Calculated properties

perturbation theory (r²SCAN) predicts that Ba2HgCdTe4 (space group P21/m) (temperature: 300, bands: hse06, carriers: electrons, doping: 19) has a high-frequency dielectric constant used as input to AMSET of 7.6.

perturbation theory (r²SCAN) gives α-PdCl2 (space group Pnnm) a high-frequency dielectric constant used as input to AMSET of 5.1.

perturbation theory (r²SCAN) gives Rb$_2$Ca$_2$TeO$_6$ (space group C2/m) a high-frequency dielectric constant used as input to AMSET of 2.9.